1. rhombohedral magnesium cadmium mercury telluride (MgCd3Hg3Te7) (R3m): PET-OMat-S (machine-learned potential) cell volume V (hexagonal axes) 1527 Å³, number of formula units Z 3
2. hexagonal Ti3MnRu2Al3 intermetallic (P-62m): DFT (r2SCAN) cell volume V (Z = 1) 131.0 Å³
3. Dy2Fe14Al3 (R-3m): DFT (r2SCAN) cell volume V (hexagonal axes) 803.1 Å³, number of atoms in the cell 57
4. Hg2NbF6 (P-31m): SevenNet-0 (machine-learned potential) cell volume V (9 atoms) 166.6 Å³
5. SrVNiAs2 (I-4m2): DFT (LDA) cell volume V (10 atoms) 182.6 Å³, volume per atom 18.26 Å³
6. PtSi64 (R-3m): DFT (r2SCAN) cell volume V (hexagonal axes) 3914 Å³, number of formula units Z 3, volume per atom 20.07 Å³
7. orthorhombic K2TeOF4 (Cmcm): DFT (r2SCAN) cell volume V (Z = 4) 560.0 Å³
8. tetragonal tin magnesium selenide (Sn5MgSe6) (P4mm): rev-vdW-DF2 cell volume V (12 atoms) 329.0 Å³